| Compound | Space group | System | lab value | Theory | Remark | Result |
|---|---|---|---|---|---|---|
| tetragonal Ca2ScInO | P4/mmm, #123 | - | - | r2SCAN | - | NN Sc–O separation 2.29 Å; NN Ca–O separation 2.38 Å; NN Ca–In separation 3.30 Å |
| F-43m AlP(110) on P-4m2 Ga2AsP(112) [zincblende (110)], fit 2 | - | - | - | r²SCAN+rVV10 | - | interface separation work (W_sep) 2.08 J/m²; min. cross-interface atomic distance 2.37 Å; interfacial dipole -0.06 eV |
| monoclinic ordered Ta0.5Nb0.5Mo | C2/m, #12 | - | - | PBEsol | - | E_f -0.09 eV per atom |
| rhombohedral LaAu4In3 | R-3m, #166 | - | - | r2SCAN | - | stiffness matrix element C11 140 GPa; stiffness matrix element C12 78.9 GPa; stiffness matrix element C13 69.1 GPa; stiffness matrix element C33 64.2 GPa; stiffness matrix element C44 18.9 GPa; stiffness matrix element C14 -15.7 GPa |
| monoclinic Y2Sc4Au3C3 | C2/c, #15 | - | - | r2SCAN | - | density of states at the Fermi energy 0.57 per eV per atom |
| tetragonal Ti2FePtSb2 | I-42d, #122 | (110) surface, 4.3 Å thick layer | - | HISS | doubtful: it includes the strain energy of another functional's geometry | E_surf 1.59 J/m² |
| WSeS | P-3m1 | F on Se's site, in the growth that favours it most | - | r²SCAN+rVV10 with HSE06 band edges | - | defect formation energy at the valence band maximum (q = +1) 1.24 eV; defect formation energy at the valence band maximum (q = 0) 1.78 eV; defect formation energy at the valence band maximum (q = -1) 3.06 eV |
| YPuI4 | P2/m | - | - | HSE06 | - | calculated band gap in one spin channel 3.75 eV |
| trigonal KMnRuO6 | P312, #149 | - | - | r²SCAN shifted to the HSE06 gap | - | refractive index in the long-wavelength limit 2.64; ε_inf 6.98; refractive index n (λ = 589 nm) 3.75; static electronic birefringence 0.636; Δn(589 nm) 2.195; direct-transition absorption onset at α = 1 × 10⁴ cm⁻¹ 1.81 eV |
| 2L-Ta2AgF12 | - | - | - | r²SCAN+rVV10 | this method failed a lab check: normal stiffness | out-of-plane interlayer stiffness 49.7 GPa/nm |
| monoclinic Na2RhF8 | C2/m, #12 | - | - | r2SCAN | - | energy above hull (E_hull) 23 meV/atom; E_coh 3.30 eV per atom; volumetric mass density 3.31 g/cc |
| 2D heterostructure HgI2/BiTeI | - | - | - | r²SCAN+rVV10 | - | areal binding energy 8.55 meV/Å^2; interlayer distance 3.69 Å; interfacial dipole 0.0109 eV |
| cubic MgTe | Fm-3m, #225 | - | MgTe (phase not stated): band gap = 3.49 eV | evGW0@r²SCAN | - | calculated energy band gap 1.50 eV |
| rhombohedral Tl8HgS4 | R-3m, #166 | - | - | r²SCAN+rVV10 | - | mean atomic volume 31.6 Å³ per atom |
| tetragonal Ca3BeN2O | P4/mmm, #123 | - | - | HSE06 | - | calculated energy band gap 2.29 eV |
| cubic Fe13Zn3 | Pm-3m, #221 | double counting: fixed, bands: r2scan, kelvin: 600 | - | r²SCAN+DMFT at 600 K with a fixed double counting | - | magnetic-ion contribution to the states at the poorer edge of the DMFT gap (0 if there is no gap or a wide band sets it) 0.00 %; average long-lived magnetic moment of the Fe atoms from DMFT 1.58 μ_B |
| hexagonal Zn2Hf4N3 | P63/mmc, #194 | - | - | r2SCAN | - | G 119 GPa; modulus of elasticity 290 GPa |
| tetragonal CrHf2NbN4 | I-4m2, #119 | - | - | PET-OMat-S (machine-learned potential) | - | elastic stiffness c44 64.61 GPa; Voigt-Reuss-Hill Poisson ratio ν_VRH 0.315; longitudinal sound velocity vl (polycrystalline) 6.034 km/s; vt (polycrystal) 3.133 km/s; elastic Debye temperature θD 470.0 K |
| Y2Cu4InGa3 | P-4m2 | - | - | r2SCAN | - | electron occupation of the 4d subshell per yttrium atom 2.1; yttrium 4d band centre (filled states only, Fermi level at zero) -2.23 eV; electron occupation of the 3d subshell per copper atom 9.7; copper 3d band centre (filled states only, Fermi level at zero) -3.35 eV; electron occupation of the 5s subshell per indium atom 1.1; indium 5s band centre (filled states only, Fermi level at zero) -6.10 eV |
| triclinic YPSe4 | P-1, #2 | - | - | r²SCAN+rVV10 | - | bandgap pressure coefficient αP -136 meV/GPa; calculated dE_g/d ln V 2.53 eV; calculated rate of change of the minimum vertical gap with the natural logarithm of volume 2.58 eV; bulk modulus (K) 18.6 GPa |
| CuFeS2 | I-42d | - | density = 4.2 g/cm³ (chalcopyrite, approximate) | r2SCAN | - | energy above hull (E_hull) 0.0 meV/atom; E_coh 4.16 eV per atom; volumetric mass density 4.23 g/cc |
| trigonal Sr3Cu2FeO9 | P-3m1, #164 | - | - | r2SCAN | - | largest magnetic moment from the spin density integrated over an atomic sphere 2.43 μ_B |
| rhombohedral BiAuSeS | R3m, #160 | - | - | r²SCAN shifted to the HSE06 gap with spin–orbit coupling | - | ordinary refractive index at 589 nm 4.08; refractive index nc at 589 nm 4.43 |
| orthorhombic Ni2ZrSi | Cmcm, #63 | - | - | r2SCAN | - | density of states at the Fermi energy 0.61 per eV per atom |
| Ac3Ga5SiO14 | P3 | - | - | r2SCAN | - | energy above hull (E_hull) 0.0 meV/atom; E_coh 5.82 eV per atom; volumetric mass density 6.90 g/cc; spin-orbit-corrected formation energy per atom -2.810 eV per atom |
| a-O0.625Al0.25Hf0.125 | - | point defect Cu_Hf | - | HSE06 | this method missed its lab check; a learned potential made the glass; often inside a band | spread (1σ) across sites of the vertical defect level above Ev for charge -2 to -3 0.33 eV |
| AgI | F-43m | - | - | r2SCAN | - | magnetic moment per atom 0.00 Bohr magnetons per atom |
| zinc-blende BeS | - | - | - | a search for surface states (r²SCAN) | - | calculated energy depth to which empty surface states extend into the bandgap 0.28 eV; calculated in-gap extent of occupied surface states above the bulk VBM 0.00 eV; calculated part of the energy gap Eg taken up by surface states 0.28 eV |
| tetragonal PtNi4 | I4/m, #87 | -3% uniaxial strain parallel to [110] | - | r2SCAN | - | lowest optical phonon frequency at Γ (imaginary shown as negative) 156.0 cm⁻¹ |
| monoclinic ordered In0.75Al0.25N | Cm, #8 | point defect Ho_In, 2a site (0.24, 0, 0.91), in equilibrium with the host's decomposition products | - | r²SCAN with HSE06 band edges | - | defect formation energy at the valence band maximum (q = 0) 0.70 eV |
| monoclinic YNi3P2 | C2/m, #12 | - | - | r2SCAN | - | ε2^inter(0.5 eV) 65; ε2^inter(0.75 eV) 46; ε2^inter(1 eV) 31; ε2^inter(1.25 eV) 20; ε2^inter(1.5 eV) 14; ε2^inter(2 eV) 13 |
| a-In0.5Ga0.23Sn0.18Zn0.09O1.545 | - | - | - | r²SCAN+rVV10 | a learned potential made the glass | Cahill-Pohl lower limit to the thermal conductivity at 300 K 0.93 W/(m·K); high-temperature k_min from the Cahill model 1.0 W/(m·K); longitudinal wave velocity 5.05 km/s; shear wave speed 2.55 km/s |